Simulation summary

With DFT-r2SCAN, we obtain for Na2Ca5O5 (#139) an average volume per atom of 16.9 Å^3/atom.